Calculated properties

Task: estimate the r²SCAN result for beta-PtO₂.
Answer: b-axis hole mass mh,b 0.69 m_e, hole effective mass along a 1.4 m_e and hole effective mass along the c axis 2.6 m_e

Q: What does r²SCAN give for the silver copper selenide AgCuSe (#63)?
A: The hole effective mass along a is 0.17 m_e, the b-axis hole mass mh,b is 0.79 m_e and the hole effective mass along the c axis is 3.1 m_e.

Task: estimate the r2SCAN+rVV10 result for BaLaAgSeS2 (Cmcm).
Answer: hole effective mass along a 0.62 m_e, hole effective mass along the c axis 1.2 m_e and b-axis hole mass mh,b 2.0 m_e

Q: What does r2SCAN+rVV10 give for the chromium americium oxide CrAmO₆ (#5)?
A: The hole effective mass along a is 3.8 m_e, the b-axis hole mass mh,b is 7.0 m_e and the effective hole mass along the ab-plane normal is 17 m_e.

Task: estimate the r²SCAN result for Ba5 N6 Si2 (#19).
Answer: hole effective mass along the c axis 4.9 m_e, b-axis hole mass mh,b 5.2 m_e and hole effective mass along a 7.0 m_e

Q: What does r2SCAN+rVV10 give for zincalstibite (Zn₂AlSb(OH)₁₂)?
A: The effective hole mass parallel to the ab plane is 1.7 m_e.

Q: What does r2SCAN+rVV10 give for AlICl6 (P21)?
A: The mh* (⊥ bc plane) is 3.8 m_e, the b-axis hole mass mh,b is 4.4 m_e and the hole effective mass along the c axis is 6.7 m_e.

Task: estimate the r2SCAN+rVV10 result for the rubidium silver arsenide Rb₅AgAs₂ (#194).
Answer: effective hole mass parallel to the ab plane 2.1 m_e and hole effective mass along the c axis 2.4 m_e

Q: What does r2SCAN+rVV10 give for C₂₁H₁₉N₃O₄ (#1)?
A: The effective mass of holes at an angle of 5° to [110] is 6.6 m_e and the effective mass of holes at an angle of 22° to [1−10] is 10 m_e.

Q: What does r2SCAN+rVV10 give for Cs3TlHg2Br8 (P-3m1)?
A: The effective hole mass parallel to the ab plane is 1.1 m_e and the hole effective mass along the c axis is 2.9 m_e.

Q: What does r²SCAN give for lammerite (Cu₃(AsO₄)₂) (#14)?
A: The effective hole mass along a direction tilted 2° from the normal to the a–b plane is 6.0 m_e and the effective mass of holes at 2° to the a-axis is 10 m_e.

Task: estimate the r²SCAN result for the sodium beryllium sulfide Na₂BeS₂ (#72).
Answer: hole effective mass along the c axis 1.3 m_e, hole effective mass along a 3.1 m_e and b-axis hole mass mh,b 27 m_e

Task: estimate the r²SCAN result for the silver scandium sulfide AgScS₂ (#164).
Answer: effective hole mass parallel to the ab plane 0.44 m_e and hole effective mass along the c axis 0.60 m_e

Task: estimate the r²SCAN result for Li2WSiN4 (I-4).
Answer: effective hole mass parallel to the ab plane 2.9 m_e and hole effective mass along the c axis 1.3 m_e

Task: estimate the r²SCAN result for the lithium cerium copper phosphide LiCeCuP₂ (#156).
Answer: effective hole mass parallel to the ab plane 1.4 m_e and hole effective mass along the c axis 1.9 m_e

Q: What does r²SCAN give for HfZrO4 (I41/a)?
A: The effective hole mass parallel to the ab plane is 3.0 m_e and the hole effective mass along the c axis is 1.1 m_e.

Q: What does r2SCAN+rVV10 give for Cl1 H2 O2 Yb1 (#62)?
A: The hole effective mass along the c axis is 1.0 m_e, the hole effective mass along a is 3.9 m_e and the b-axis hole mass mh,b is 5.2 m_e.

Q: What does r2SCAN+rVV10 give for Cu3 I2 O6 Te2 (#12)?
A: The b-axis hole mass mh,b is 1.4 m_e, the effective mass of holes at 6° to the a-axis is 3.3 m_e and the effective hole mass along a direction tilted 6° from the normal to the a–b plane is 12 m_e.

Q: What does r2SCAN+U give for B1 Co1 H2 O6 P1 (#152)?
A: The hole effective mass along the c axis is 20 m_e.

Task: estimate the r2SCAN+rVV10 result for Be1 Cl2 H12 N4 (#33).
Answer: hole effective mass along the c axis 7.7 m_e and b-axis hole mass mh,b 45 m_e

Task: estimate the r2SCAN+rVV10 result for F5 O1 Os1 (#62).
Answer: b-axis hole mass mh,b 24 m_e and hole effective mass along a 45 m_e

Q: What does r²SCAN give for Cs1 I1 Mo1 O6 (#33)?
A: The hole effective mass along a is 1.7 m_e, the hole effective mass along the c axis is 5.4 m_e and the b-axis hole mass mh,b is 7.1 m_e.

Task: estimate the r²SCAN result for the lithium gold fluoride LiAuF₂ (#166).
Answer: effective hole mass parallel to the ab plane 0.52 m_e and hole effective mass along the c axis 3.1 m_e

Task: estimate the r2SCAN+U result for Ni1 O10 Te2 V2 (#2).
Answer: effective hole mass along a direction 24 degrees from the crystallographic b axis 0.69 m_e, m* of holes at 19° from the c-axis 2.4 m_e and mh* (5° from a*) 6.8 m_e

Task: estimate the r2SCAN+rVV10 result for C7H10OS4Si (P-1).
Answer: effective mass of holes at 5° to the a-axis 1.7 m_e, m* of holes at 9° from the c-axis 14 m_e and effective mass of holes at 4° to the ac-plane normal 28 m_e

Q: What does r²SCAN give for the calcium niobium oxide CaNb₂O₄ (#57)?
A: The hole effective mass along a is 0.61 m_e, the hole effective mass along the c axis is 0.64 m_e and the b-axis hole mass mh,b is 0.98 m_e.

Q: What does r2SCAN+rVV10 give for C₁₂H₈O₁₄Sr₂ (#2)?
A: The effective mass of holes at an angle of 2° to [011] is 1.2 m_e, the mh* (⊥ bc plane) is 3.2 m_e and the effective mass of holes at an angle of 3° to [01−1] is 16 m_e.

Q: What does r²SCAN give for Na5IO4Cl2 (Amm2)?
A: The b-axis hole mass mh,b is 8.0 m_e, the hole effective mass along the c axis is 19 m_e and the hole effective mass along a is 26 m_e.

Q: What does r2SCAN+rVV10 give for the thallium cerium manganese sulfide Tl₂Ce₂MnS₆ (#12)?
A: The effective mass of holes at an angle of 12° to [101] is 2.3 m_e, the b-axis hole mass mh,b is 3.6 m_e and the effective mass of holes at an angle of 19° to [10−1] is 11 m_e.

Q: What does r2SCAN+rVV10 give for C17H12N2O4 (P-1)?
A: The effective hole mass along a direction 8 degrees from the crystallographic b axis is 7.4 m_e and the mh* (20° from a*) is 20 m_e.

Task: estimate the r²SCAN result for the niobium iron ruthenium antimonide Nb₂FeRuSb₂ (#6).
Answer: mh* (22° from a*) 0.82 m_e, b-axis hole mass mh,b 0.94 m_e and effective mass of holes at an angle of 3° to [10−1] 1.1 m_e

Q: What does r2SCAN+rVV10 give for C₄H₄ClN₃ (#14)?
A: The effective mass of holes at 23° to the a-axis is 5.9 m_e, the effective mass of holes at an angle of 16° to [101] is 13 m_e and the b-axis hole mass mh,b is 37 m_e.